Calculated properties

Cr2GeC MAX phase
functional: hybrid DFT (HSE06)
m_spin(Cr): 2.37 μB

magnesium chromium oxide (MgCr2O4) in Fd-3m, no. 227
functional: RPBE
m_spin(Cr): 2.40 μB
expt.: ordered moment = 2.63 μB (for Cr, 4.2 K)

chromium oxide (Cr2O3) in R-3c, no. 167
functional: B3LYP
m_spin(Cr): 2.42 μB
expt.: ordered moment = 2.76 μB (corundum, for Cr, extrapolated to 0 K)